[r²SCAN] trigonal BaO6RuTe (P312, #149) (remark: the magnetic order is undecided): total magnetic moment per formula unit = 0.00 μB
[r²SCAN] monoclinic Ni3S4Se2 (P21/c, #14): magnetic moment = 0.00 μB/formula unit
[r²SCANh] triclinic As16Be16NP15Si16 (P1, #1): net moment per formula unit = 0.00 μB
[LDA (VWN)] hexagonal neptunium monophosphide (P-6m2, #187) (remark: another spin order may be lower): magnetic moment per formula unit = 3.79 μB
[r²SCAN] HfFeSi (P-62m): total magnetic moment per formula unit = 0.00 μB
[r²SCAN] CoNi3Zn2P2 (Pm): total spin moment = 0.44 μB per formula unit
[r²SCAN] rhombohedral Hf7N14NaSc6 (R-3, #148): magnetic moment = 0.00 μB per formula unit
[LDA] trigonal STeV (P3m1, #156): net moment per formula unit = 0.00 μB